Computed values

[TPSS] In2AlN3 (space group P-3m1, no. 164): calculated smallest direct gap = 1.209 eV